Calculations on zinc sulfate [Pnma] with hybrid DFT (HSE06) yield a magnetic moment of 0.00 μB/formula unit.
Calculations on MnOsV2 [Fm-3m] with DFT (r2SCAN) yield a total magnetic moment of 0.55 μB/formula unit.
Calculations on CsCuS3Si [C2221] with r2SCAN+rVV10 yield a magnetic moment per formula unit of 0.00 μB.
Calculations on silver chromium thiophosphate [P2/c] with hybrid DFT (HSE06) (remark: not the ground state) yield a total magnetic moment per formula unit of 3.0 μB.
With DFT (r2SCAN), we obtain for Cu2K2Pt3S8 [C2/m] a net moment of 0.00 μB/formula unit.
Calculations on InSbSe [P-3m1] with r2SCAN+rVV10 yield a total magnetic moment of 0.00 μB per formula unit.
With DFT (r2SCAN), we obtain for CaLa4O6 [C2/m] a magnetic moment of 0.00 μB per formula unit.
With DFT (PBE), we obtain for ErPdSn [Pnma] (remark: 4f moments left out) a magnetic moment of 0.00 μB/formula unit.
With DFT (PBEsol), we obtain for Fe2InPb [Imm2] (remark: another spin order may be lower) a total magnetic moment of 3.75 μB/formula unit.
Calculations on MnCo [Pm-3m] with r2SCAN+SOC yield a net magnetic moment of 4.06 μB per formula unit.
With DFT (r2SCAN), we obtain for B12Cr2V3 [P6/mmm] a magnetic moment of 1.47 μB/formula unit.
With r2SCAN+D4, we obtain for F3NpO [R3m] (remark: the magnetic order is undecided) a total magnetic moment of 2.0 μB/formula unit.
With DFT (r2SCAN), we obtain for AgAuCo2In2 [P3m1] (remark: another spin order may be lower) a total spin moment of 3.46 μB per formula unit.
With DFT (r2SCAN), we obtain for Bi2CTi4 [Pbam] a total spin moment of 0.74 μB per formula unit.
With r2SCAN+D4, we obtain for (Cl3)(AsF6) [P2/c] a net magnetic moment of 0.00 μB per formula unit.
With DFT (r2SCAN), we obtain for La5NiSn2 [Pbam] a total spin moment per formula unit of 0.00 μB.